First-principles data

Ta4Mo2ZnGa3 (space group Amm2); SG4; unit cell volume (20 atoms) 313.6 Å³
Sn2GeSiO8 (space group C2/m); DFT (PBEsol); unit cell volume 248.1 Å³; number of formula units Z 2
PbFCl-type LaOCl; r2SCAN meta-GGA; unit cell volume (Z = 2) 117.7 Å³
Ti3Hf (space group P63/mmc); DFT-LDA; unit cell volume 138.6 Å³; number of formula units Z 2